First-principles data

potassium antimonide KSb in P21/c / rVV10 / cell volume V (16 atoms): 613.6 Å³
ScNbRuIn in P4mm / PET-MAD-S 1.6 (machine-learned potential) / conventional cell volume: 74.84 Å³ / number of atoms in the cell: 4
barium gold selenide BaAu2Se2 in I41/amd / r2SCAN / unit cell volume: 597.6 Å³ / number of atoms in the cell: 20
magnesium oxide / PET-MAD-S 1.6 (machine-learned potential) / cell volume: 74.23 Å³ / number of formula units Z: 4 / volume per atom: 9.279 Å³